Calculated properties

Compound; Symmetry; Theory; ΔE_f [eV/atom]
KTlCuBr4; P21/m; r²SCAN+rVV10; -1.0